{"compound": "MgAl", "space_group": "Fd-3m, #227", "method": "PBEsol", "unit cell volume (Z = 8) [Å³]": 304.8}